Within PBE, ordered HgSe0.5S0.5 (P-4m2, No. 115) is found to have a volume of 28.8 Å³/atom.